DFT results

According to PBE, MnNiP (space group P-62m) (remark: other calculations of this phase find no net moment) has a total spin moment of 2.33 μB/formula unit.

At the r2SCAN level, K6MgCl8 (space group P63/mmc) shows a net moment of 0.00 μB/formula unit.

According to r2SCAN, Tl2CdSnSe4 (space group I-42m) has a total magnetic moment of 0.00 μB per formula unit.

At the PBE level, tetragonal Co₂Pd₂N (space group P4/mmm) (remark: another spin order may be lower) shows a net moment of 3.73 μB/formula unit.

According to r2SCAN+rVV10, triclinic CaGa₂Br₅Cl (space group P1) has a net moment per formula unit of 0.00 μB.

According to r2SCAN, TiCoGe2 (space group Pbam) (remark: the magnetic order is undecided) has a total magnetic moment of 0.00 μB per formula unit.

According to TASK, rhombohedral KFeSe₃ (space group R-3m) has a magnetic moment per formula unit of 0.00 μB.

According to vdW-DF-cx, trigonal Ac₂BiI₂ (space group P-3m1) has a magnetic moment per formula unit of 0.00 μB.

According to LDA, monoclinic Pt₅Ge (space group C2/m) has a magnetic moment per formula unit of 0.00 μB.

According to r2SCAN+U, orthorhombic LiMn₂F₅ (space group Cmcm) has a total magnetic moment of 0.00 μB per formula unit.

According to r2SCAN, orthorhombic ScMnSi (space group Pnma) (remark: other calculations of this phase find no net moment) has a total magnetic moment per formula unit of 3.30 μB.

According to r2SCAN+rVV10, trigonal Ce₂TeS₂ (space group P-3m1) has a magnetic moment of 0.00 μB per formula unit.

According to HSE06, orthorhombic KAl₂₃O₃₄ (space group Amm2) has a total spin moment of 0.00 μB/formula unit.

According to vdW-DF-C09, monoclinic CsMnAs₂Te₇ (space group C2) (remark: another spin order may be lower) has a net moment of 2.77 μB/formula unit.

At the r2SCAN level, trigonal Cd₂Mn₂SeTe₃ (space group P3m1) (remark: another spin order may be lower) shows a net moment of 10.0 μB/formula unit.

According to r2SCAN, hexagonal Sc₂Co₃Si (space group P6₃/mmc) has a total magnetic moment of 0.00 μB/formula unit.

According to r2SCAN, BaNi2Zn (space group R-3m) has a total magnetic moment of 0.00 μB/formula unit.

At the r2SCAN level, hexagonal Cu₃HfTa₆O₁₉ (space group P6₃/m) (remark: the magnetic order is undecided) shows a total magnetic moment of 1.00 μB per formula unit.

At the r2SCAN+rVV10 level, rock-salt NaBr (space group Fm-3m) shows a magnetic moment per formula unit of 0.00 μB.

At the mBEEF level, tetragonal TiMnAu₄Zn₂ (space group P4/mmm) (remark: another spin order may be lower) shows a magnetic moment of 4.77 μB/formula unit.

At the PBEsol level, tetragonal LiV₂Co₂Pd₇ (space group P4/mmm) (remark: the magnetic order is undecided) shows a total magnetization per formula unit of 0.00 Bohr magnetons.

At the r2SCAN level, YNi2P2 (space group I4/mmm) shows a net moment of 0.00 μB/formula unit.

According to PBEsol, tetragonal MnRuCo₂Pt₂Ni₂ (space group P4/mmm) (remark: another spin order may be lower) has a magnetic moment of 8.83 μB per formula unit.

According to r2SCAN, orthorhombic MnFe₂NiB₂ (space group Fmm2) has a net moment of 7.18 μB/formula unit.